First-principles data

TlCa2SbTe4 in P21/m, no. 11 / r²SCAN+rVV10 / volume of the conventional unit cell (Z = 2): 524.2 Å³
TaNbNi in Fmmm / r2SCAN / volume of the conventional unit cell: 372.5 Å³ / number of atoms in the cell: 24 / volume per atom: 15.52 Å³
NiSe6Cl2 in P-1, no. 2 / r²SCAN+rVV10 / volume of the conventional unit cell (Z = 1): 225.6 Å³
In5AlN6 in Pmm2, no. 25 / MACE-MPA-0 (machine-learned potential) / volume of the conventional unit cell (Z = 1): 180.9 Å³ / volume per atom: 15.07 Å³
Co4InS8 in F-43m / PET-OMat-S (machine-learned potential) / volume of the conventional unit cell: 939.7 Å³ / number of formula units Z: 4
Sr2Sn in Fm-3m / r²SCAN+rVV10 / volume of the conventional unit cell (Z = 4): 506.4 Å³ / volume per atom: 42.20 Å³
Fe3Ge in Pm-3m, no. 221 / r2SCAN / volume of the conventional unit cell: 49.16 Å³ / number of atoms in the cell: 4
Li3Ni2CoO6 in C2 / r2SCAN / volume of the conventional unit cell (Z = 2): 196.6 Å³
TlInF4 in C2/c, no. 15 / r2SCAN / volume of the conventional unit cell: 403.0 Å³ / number of formula units Z: 4
PtCdPb in Pnma, no. 62 / r2SCAN / volume of the conventional unit cell (Z = 4): 267.0 Å³ / volume per atom: 22.25 Å³
GeSiO4 in P21/c, no. 14 / r2SCAN / volume of the conventional unit cell: 102.3 Å³ / number of formula units Z: 2
Ca6Pt3Ag in P21/m, no. 11 / r2SCAN / volume of the conventional unit cell (20 atoms): 541.0 Å³
Li2NiO3 in C2/m, no. 12 / r²SCAN+U / volume of the conventional unit cell (24 atoms): 188.9 Å³ / volume per atom: 7.870 Å³
MgSnV2O8 in Amm2 / PBE / volume of the conventional unit cell (24 atoms): 299.7 Å³
UBr2F2 in C2/m, no. 12 / r²SCAN+rVV10 / volume of the conventional unit cell (Z = 4): 523.6 Å³
BaCaZn2Sn2 in P-3m1, no. 164 / PBEsol / volume of the conventional unit cell: 157.8 Å³ / number of formula units Z: 1
AgGeCl3 in R3c / r²SCAN+rVV10 / volume of the conventional unit cell (hexagonal axes, 30 atoms): 796.2 Å³
PdCuZnAl in F-43m, no. 216 / r²SCAN+SOC / volume of the conventional unit cell: 215.0 Å³ / number of atoms in the cell: 16 / volume per atom: 13.44 Å³
Ba4Zn3Ga5 in P-6m2, no. 187 / r2SCAN / volume of the conventional unit cell: 344.0 Å³ / number of formula units Z: 1 / volume per atom: 28.67 Å³
Ni4Cu3 in I4/mmm, no. 139 / MACE-MPA-0 (machine-learned potential) / volume of the conventional unit cell (Z = 2): 159.3 Å³
geversite (PtSb2) / HSE06+D3 / volume of the conventional unit cell (12 atoms): 258.5 Å³
palmierite-type Ba3Nb2O8 in R-3m / r2SCAN / volume of the conventional unit cell (hexagonal axes, 39 atoms): 679.8 Å³
Fe7Ge in I4/mmm, no. 139 / r2SCAN / volume of the conventional unit cell (16 atoms): 194.3 Å³ / volume per atom: 12.14 Å³
CuAuAgIn in P42/mmc / HSE06 / volume of the conventional unit cell (8 atoms): 137.4 Å³